r2SCAN with independent particles and HSE06's gap run on hexagonal Ba2Mg3GeSb2 in P6_3/mmc, no. 194, gap: HSE06, wavelength: 589, thickness: 50 finished: spread of the onset of absorption between polarisations = 0.08 eV, absorption coefficient at 589 nm = 27.24 per μm, limiting solar efficiency of a film 50 nm thick = 13.6 %, electronic permittivity by independent particles = 11.61
PBEsol with independent particles and HSE06's gap run on rhombohedral lutetium silver magnesium sulfide (LuAgMgS3) in R3m, no. 160, gap: HSE06, wavelength: 589, thickness: 500 finished: spread of the onset of absorption between polarisations = 0.02 eV, absorption coefficient at 589 nm = 0.00 per μm, limiting solar efficiency of a film 500 nm thick = 4.1 %, electronic permittivity by independent particles = 6.62
r2SCAN with independent particles and G0W0's gap run on LiTaMoO6 in P21/c, gap: G0W0, wavelength: 285, thickness: 500 finished: spread of the onset of absorption between polarisations = 0.13 eV, absorption coefficient at 285 nm = 34.87 per μm, electronic permittivity by independent particles = 5.77, Abbe number = 15.3
r2SCAN+D4 with independent particles and HSE06's gap run on GeAsS in C2/m finished: spread of the onset of absorption between polarisations = 1.35 eV
r2SCAN with independent particles and HSE06's gap run on chalcopyrite CdGeP2 in I-42d, gap: HSE06, wavelength: 589, thickness: 500 finished: spread of the onset of absorption between polarisations = 0.23 eV, absorption coefficient at 589 nm = 3.00 per μm, limiting solar efficiency of a film 500 nm thick = 23.9 %, electronic permittivity by independent particles = 10.06; vs lab value: electronic permittivity 9.85 (chalcopyrite)